According to r²SCAN+U, Gd7Ti8O26 in P1 has an E_above_hull of 74 meV per atom and a mass density of 5.90 g cm⁻³. According to r²SCAN+rVV10, FrCu3SeS in P3m1 has an E_above_hull of 46 meV per atom, a mass density of 5.11 g cm⁻³ and a DFT+SOC formation energy of -0.505 eV atom⁻¹. At the r²SCAN+rVV10 level, PbC12N4H10Cl2 in P-1 shows an E_above_hull of 258 meV per atom, an E_coh of 4.93 eV atom⁻¹, a mass density of 2.24 g cm⁻³ and a DFT+SOC formation energy of -0.063 eV atom⁻¹. According to DFT (r2SCAN), Rb2PtClF3 in Amm2 has an E_above_hull of 37 meV per atom, an E_coh of 3.72 eV atom⁻¹, a mass density of 4.84 g cm⁻³ and a DFT+SOC formation energy of -2.134 eV atom⁻¹.